First-principles data

Task: estimate the GFN1-xTB (tight binding) result for SSe5W3 (space group P3m1).
Answer: cell volume 159.3 Å³, number of atoms in the cell 9 and volume per atom 17.70 Å³